Compound; Symmetry; Functional; Enthalpy of formation [eV atom⁻¹]; measured
Bi4GeTe7; #156; r2SCAN+rVV10; -0.2; Bi4GeTe7 (P-3m1): formation enthalpy = -0.165 eV/atom
TaO2I; #63; rev-vdW-DF2; -2.2; -
TlKSe2; #122; r²SCAN; -0.8; -
V2OF5; P1; r2SCAN+U; -3.0; -
MnNiMg5O8; #71; r2SCAN+U; -2.4; -
SnMgCu2S4; #31; r²SCAN; -0.7; -
AlGa2P2As; #119; GGA-PBEsol; -0.4; -
RhCs3H4; #139; r²SCAN; -0.3; -
YSnAs2; R-3m; r2SCAN+rVV10; -0.8; -
RhCaGe2; #63; r²SCAN; -0.7; -
Nb3Ba4KS12; #1; r²SCAN; -1.7; -
LiHfSe2; P63/mmc; r²SCAN; -1.5; -
PdSbTe; #198; GGA-PBEsol; -0.4; -
Sc2PbO4; #63; GGA-PBEsol; -2.8; -
Ir2Cr2C; #166; r²SCAN; -0.1; -
PbI2; #12; GGA-PBE; -0.6; PbI2 (CdI2 type, P-3m1): formation enthalpy = -41.86 kcal/mol (298 K)
PdLi2H4; #139; r²SCAN; -0.3; -
Cs2Te·3H2O; #156; r²SCAN; -1.1; -
SnRhLa; #189; GGA-PBE; -0.9; -
GaTeBr; #58; r2SCAN+D4; -0.7; -
CoLi2S2; #119; r2SCAN+rVV10; -0.9; -
Al3Os2; #139; PET-MAD-S 1.6 (machine-learned potential); -0.6; -
LuPtSn; P-62m; r²SCAN; -1.1; -
inverse spinel Fe2CuO4; #74; r2SCAN+U; -1.4; Fe2CuO4 (phase not stated): formation enthalpy = -231.35 kcal/mol (298 K)
ZnCu3Pd4; #229; GGA-PBEsol; -0.3; -
K8TeSe3; Pm-3m; PET-OMAD-S (machine-learned potential); -1.1; -
FeKCs2F6 double perovskite; -; r2SCAN+U; -3.0; -
MoTi; #166; WC; 0.2; -
ZrHfF8; #81; r²SCAN; -4.0; -
ReCr2Si6; #139; r²SCAN; -0.2; -
Hg6La2Ba; #191; r²SCAN; -0.6; -
MnP2; #12; r²SCAN; -0.3; -